Calculated properties

compound & symmetry & system & functional & remark & result \\
\hline
Ba3Ca2Ge2N6 & C2/c & - & r2SCAN shifted to the HSE06 gap & - & onset of direct absorption at 1 per μm 3.22 eV; theoretical onset above band gap 0.61 eV; onset of direct absorption at 10 per μm 3.62 eV; direct absorption at 589 nm 0.00 per μm; efficiency of an ideal solar cell 0.5 μm thick by direct absorption 2.7 % \\
ZnS & P3m1 & - & CHGNet 0.3.0+D3(BJ) (machine-learned potential) & - & lowest optical phonon at the zone centre (negative if imaginary) 24.12 cm⁻¹ \\
K8BaSe6 & I-42m & - & r2SCAN+rVV10 & - & mean Bader basin volume (K) 21.5 Å³; mean Bader basin volume (Ba) 32.5 Å³; mean Bader basin volume (Se) 44.1 Å³ \\
V₂B & Fddd & - & r²SCAN & - & colour CIELAB (L*) 81; colour CIELAB (a*) -1; colour CIELAB (b*) 2; colour CIELAB (C*) 2 \\
CoPaUS₄ & P-1 & - & r²SCAN & - & sizes of spin moments (with spin-orbit coupling, Co) 1.65 μB; sizes of spin moments (with spin-orbit coupling, Pa) 0.46 μB; sizes of spin moments (with spin-orbit coupling, U) 2.23 μB \\
Si(111)/Y₃Si₅(0001) heterointerface with Al atoms occupying Si sites & - & 1.3×10¹⁴ cm⁻² & HSE06 & an idealized interface; the same calculation in r2SCAN failed its lab check & electron barrier 0.49 eV; hole barrier 0.66 eV \\
rock-salt GaTe & Fm-3m & +2.25% biaxial strain in (001), no Poisson relaxation & PET-MAD-S 1.6 (machine-learned potential) & - & energy relative to the unstrained cell 9.497 meV/atom; mean in-plane stress, positive in tension 2.511 GPa \\
Y₃AgAl₃ & C2/m & - & r²SCAN & - & resistivity times mean free path along worst axis 48.0 ×10⁻¹⁶ Ω m²; spin polarisation of current 10 % \\